[r2SCAN+rVV10] BaYAgTeSe2 (space group Cmcm) (remark: elastically unstable): stiffness coefficient c44 = -16.9 GPa, stiffness coefficient c55 = 24.2 GPa, stiffness coefficient c66 = 35.1 GPa
[r²SCAN] Pd4Pt3Sn (space group C2/m): stiffness coefficient c11 = 284 GPa, stiffness coefficient c12 = 182 GPa, stiffness coefficient c13 = 151 GPa, stiffness coefficient c22 = 251 GPa, stiffness coefficient c23 = 187 GPa, stiffness coefficient c33 = 286 GPa
[r2SCAN+rVV10] C6H6I2N2O (space group P-1): stiffness coefficient c44 = 16.6 GPa, stiffness coefficient c55 = 10.5 GPa, stiffness coefficient c66 = 7.0 GPa, stiffness coefficient c14 = -1.2 GPa, stiffness coefficient c15 = 1.5 GPa, stiffness coefficient c16 = -0.7 GPa
[r²SCAN] V3MoS6 (space group P6_322): stiffness coefficient c11 = 186 GPa, stiffness coefficient c12 = 33.0 GPa, stiffness coefficient c13 = 46.5 GPa, stiffness coefficient c33 = 205 GPa, stiffness coefficient c44 = 87.0 GPa
[r²SCAN] La14YSc (space group P4/mmm): stiffness coefficient c11 = 42.4 GPa, stiffness coefficient c12 = 12.2 GPa, stiffness coefficient c13 = 20.1 GPa, stiffness coefficient c33 = 31.4 GPa, stiffness coefficient c44 = 17.9 GPa, stiffness coefficient c66 = 7.1 GPa
[r²SCAN] Ti5MoZn4 (space group P4/mmm): stiffness coefficient c11 = 170 GPa, stiffness coefficient c12 = 114 GPa, stiffness coefficient c13 = 99.0 GPa, stiffness coefficient c33 = 161 GPa, stiffness coefficient c44 = 62.2 GPa, stiffness coefficient c66 = 94.4 GPa
[r2SCAN+rVV10] C14H8Cl2 (space group P-1): stiffness coefficient c24 = 0.4 GPa, stiffness coefficient c25 = 1.1 GPa, stiffness coefficient c26 = -0.6 GPa, stiffness coefficient c34 = 0.8 GPa, stiffness coefficient c35 = -3.4 GPa, stiffness coefficient c36 = 0.8 GPa
[r2SCAN+rVV10] MgGaAlTe4 (space group I-4): stiffness coefficient c11 = 47.0 GPa, stiffness coefficient c12 = 20.0 GPa, stiffness coefficient c13 = 27.4 GPa, stiffness coefficient c33 = 46.0 GPa, stiffness coefficient c44 = 26.2 GPa, stiffness coefficient c66 = 21.3 GPa
[r2SCAN+rVV10] Rb2TlInCl6 (space group P2_1/c): stiffness coefficient c46 = 1.5 GPa
[r²SCAN] Ni2PdPt2 (space group C2/m): stiffness coefficient c46 = -9.8 GPa
[r²SCAN] BaPdAuGa2 (space group P4/nmm): stiffness coefficient c11 = 114 GPa, stiffness coefficient c12 = 47.1 GPa, stiffness coefficient c13 = 55.9 GPa, stiffness coefficient c33 = 83.4 GPa, stiffness coefficient c44 = 28.3 GPa, stiffness coefficient c66 = 10.7 GPa
[r²SCAN] Mg2Pt4B (space group Cmmm) (remark: elastically unstable): stiffness coefficient c44 = 50.1 GPa, stiffness coefficient c55 = -17.5 GPa, stiffness coefficient c66 = 76.3 GPa